DFT results

| formula | space group | system | theory | longest Ga bond length in the first coordination shell [angstrom] | relative volume change [%] |
|---|---|---|---|---|---|
| InGaTe2 | I222 | at 2 GPa | DFT (r2SCAN) | 3.547 | -6.942 |